Calculated properties

LaAg₂GaS₄ (No. 23) by HSE06 hybrid DFT => unit cell volume (Z = 2) 349.8 Å³
TiTa₅Sn₂ (No. 115) by DFT (PBE) => volume of the conventional unit cell (Z = 1) 149.6 Å³
1T-tin(IV) selenide by rVV10 => conventional cell volume (Z = 1) 81.43 Å³
Te₂SeO₇ (No. 31) by HSE06+D3 => unit cell volume 300.0 Å³, number of formula units Z 2